DFT results

Q: What does DFT-HSE06 give for VMoO5 in Cc, #9?
A: The average altermagnetic splitting ⟨ΔE⟩ from HSE06 is 0.026 eV.

Q: What does a test of r2SCAN+rVV10's magnetic order (no splitting calculated) give for CsRbCu4F12 in P2_1, #4 (remark: not an altermagnet)?
A: The average altermagnetic splitting ⟨ΔE⟩ from HSE06 is 0.000 eV.

Q: What does a test of r2SCAN+U's magnetic order (no splitting calculated) give for YCuO3 in Pnma, #62 (remark: not an altermagnet)?
A: The average altermagnetic splitting ⟨ΔE⟩ from HSE06 is 0.000 eV.

Q: What does a test of r2SCAN+U's magnetic order (no splitting calculated) give for Fe2VO5 in Cmc2_1, #36 (remark: not an altermagnet)?
A: The average altermagnetic splitting ⟨ΔE⟩ from HSE06 is 0.000 eV.

Task: estimate the DFT-HSE06 result for MnFe3O2(PO4)2 in P2_1/c, #14.
Answer: average altermagnetic splitting ⟨ΔE⟩ from HSE06 0.009 eV

Q: What does DFT-HSE06 give for La2Y2MnFe3O12 in P21/c?
A: The average altermagnetic splitting ⟨ΔE⟩ from HSE06 is 0.043 eV.